Calculated properties

We ran r2SCAN on Co8Ge (space group C2/m) and found that its net magnetic moment μ is 1.57 μ_B/atom. We ran revPBE on alpha-Fe2O3 (space group R-3c) (remark: in its own antiferromagnetic order) and found that its net magnetic moment μ is 0.00 μ_B/atom. Experiment gives Fe2O3 (R-3c) a saturation moment per atom of 0.002 μB (α (hematite), in a saturating field, along perpendicular to [111], weak ferromagnetic moment of canted antiferromagnet). We ran r²SCAN+rVV10 on Tl3OsBr7 (space group P1) and found that its net magnetic moment μ is 0.00 μ_B/atom. We ran r2SCAN on Ca3Ni2Zn2As4 (space group P-3m1) and found that its net magnetic moment μ is 0.05 μ_B/atom. We ran r2SCAN on Nb3S4 (space group P63/m) and found that its net magnetic moment μ is 0.00 μ_B/atom. We ran r2SCAN on Li2CaRuF8 (space group Cmmm) and found that its net magnetic moment μ is 0.00 μ_B/atom. We ran TM on RuTiAl (space group I4mm) and found that its net magnetic moment μ is 0.26 μ_B/atom. When UPd5Al2 (space group I4/mmm) is calculated with r2SCAN (remark: the magnetic order is undecided), the net magnetic moment μ is 0.32 μ_B/atom.